Calculated properties

PBEsol+DMFT at 600 K with a fixed double counting, paramagnetic predicts that Ni2Pt7 in P-31m has a charge gap of the paramagnetic DMFT solution of 0.0 eV, a ratio of the DMFT effective mass to the band mass of 1.49, a linear specific-heat coefficient γ (DMFT, per f.u.) of 59.4 mJ/(mol K²), a largest unscreened (instantaneous) local moment along one axis within DMFT of 1.07 μ_B and a largest PM-state long-lived site magnetic moment along one axis calculated with DMFT of 0.51 μ_B. r²SCAN predicts that beta-LaYbS3 has an interband imaginary permittivity ε″ at 3 eV of 1.7 and an interband imaginary permittivity ε″ at 5 eV of 7.7.